{"formula": "V2Te", "sg": "P4/nmm", "xc": "r2SCAN+rVV10", "electronic DOS at the Fermi energy [per eV per atom]": 0.55}
{"formula": "Rh3Si2Y", "sg": "P6/mmm, hexagonal", "xc": "r²SCAN", "electronic DOS at the Fermi energy [per eV per atom]": 0.25}